Computed values

PBEsol predicts that Eu2STe (P4/mmm) has a unit-cell volume of 112.9 Å³ and a number of atoms in the cell of 4. HSE06 predicts that hexagonal K4Na2AsSb (P-6m2) has a unit-cell volume (8 atoms) of 282.0 Å³. r²SCAN+SOC gives monoclinic SnGeS4 (P2_1) a unit-cell volume of 328.6 Å³ and a number of formula units Z of 2. r2SCAN predicts that orthorhombic MnNi3Ga (Amm2) has a unit-cell volume (20 atoms) of 232.2 Å³. r2SCAN gives tetragonal TaPt5Si (P4/mmm) a unit-cell volume of 108.7 Å³ and a number of atoms in the cell of 7. PBEsol gives Tl4Au4Se2TeS (Imm2) a unit-cell volume of 671.6 Å³ and a number of formula units Z of 2. r²SCAN+U predicts that tetragonal Mn6CrO7 (P4_2/mmc) has a unit-cell volume (28 atoms) of 363.4 Å³. MACE-MPA-0 (machine-learned potential) predicts that orthorhombic Ti6Co5Pd (Immm) has a unit-cell volume of 329.4 Å³, a number of formula units Z of 2 and a volume per atom of 13.72 Å³. r²SCAN+D4 predicts that cubic CsKSe (F-43m) has a unit-cell volume of 532.4 Å³ and a number of formula units Z of 4. LDA gives Pb2ZrTiO4S2 (I4mm) a unit-cell volume (20 atoms) of 336.9 Å³. PBE predicts that rhombohedral CdSiN2 (R3m) has a unit-cell volume (hexagonal axes, 12 atoms) of 150.6 Å³. r2SCAN predicts that AlSiTe (P-3m1) has a unit-cell volume of 168.0 Å³, a number of atoms in the cell of 6 and a volume per atom of 28.00 Å³. PET-OMat-S (machine-learned potential) gives Co2PdPt5 (I4/mmm) a unit-cell volume (16 atoms) of 233.2 Å³. PBE predicts that hexagonal SrAlGe (P-6m2) has a unit-cell volume (Z = 1) of 77.25 Å³. PBEsol gives tetragonal Cu8Si (I4/mmm) a unit-cell volume (18 atoms) of 205.3 Å³. PBEsol gives Co3Si (Pmmn) a unit-cell volume (Z = 2) of 82.39 Å³. PET-OMat-S (machine-learned potential) predicts that trigonal SnSiGe2 (P3m1) has a unit-cell volume of 206.6 Å³, a number of formula units Z of 2 and a volume per atom of 25.83 Å³. MACE-MPA-0 (machine-learned potential) predicts that monoclinic PdAgO2 (P2/m) has a unit-cell volume of 110.4 Å³, a number of atoms in the cell of 8 and a volume per atom of 13.80 Å³. PBEsol predicts that wurtzite GaN (P63mc) has a unit-cell volume of 45.49 Å³ and a number of formula units Z of 2. r2SCAN predicts that trigonal CoGaGe2 (P-3m1) has a unit-cell volume of 127.6 Å³, a number of formula units Z of 2 and a volume per atom of 15.95 Å³. LDA predicts that rhombohedral In2Al3As4Sb (R3m) has a unit-cell volume (hexagonal axes, 30 atoms) of 770.0 Å³ and a volume per atom of 25.67 Å³. PBEsol gives cubic Y6Al2O (Fm-3m) a unit-cell volume of 844.6 Å³ and a number of atoms in the cell of 36. PBEsol gives orthorhombic Sr2CdBi2 (Cmc2_1) a unit-cell volume (Z = 4) of 682.6 Å³. PET-OMAD-S (machine-learned potential) gives trigonal ZrVTa2Ti2C6 (P3m1) a unit-cell volume (12 atoms) of 125.9 Å³. r²SCAN+rVV10 gives orthorhombic YBiCoS5 (Cmme) a unit-cell volume (Z = 4) of 714.2 Å³. SevenNet-l3i5 (machine-learned potential) gives tetragonal Mg4NiZn3 (P4/mmm) (remark: doubtful: it relaxed to a cell whose proportions differ from the given one's by over 8%) a unit-cell volume (8 atoms) of 136.7 Å³ and a volume per atom of 17.09 Å³. r2SCAN predicts that orthorhombic Na4Li2PSb (Amm2) has a unit-cell volume of 383.0 Å³ and a number of formula units Z of 2. LDA gives triclinic C4N5S3 (P-1) a unit-cell volume (24 atoms) of 288.1 Å³. r2SCAN gives tetragonal In3GaBi4 (P-4m2) a unit-cell volume (8 atoms) of 295.2 Å³ and a volume per atom of 36.90 Å³. r²SCAN+D3(BJ) gives trigonal Sn2TeO6 (P-31m) a unit-cell volume (9 atoms) of 125.1 Å³. r2SCAN predicts that tetragonal Ag2CuSbS4 (I-4) has a unit-cell volume (16 atoms) of 359.0 Å³. LDA gives tetragonal Rb2LiTeH (P4/mmm) a unit-cell volume (Z = 1) of 137.6 Å³.